{"formula": "tetragonal VTaO4", "sg": "I41md, #109", "xc": "GW (G0W0@r2SCAN)", "distance between the two spins' valence tops [eV]": 2.56, "distance between the two spins' conduction bottoms [eV]": 0.62, "quasiparticle weight at valence top": 0.62, "quasiparticle weight at conduction bottom": 0.63}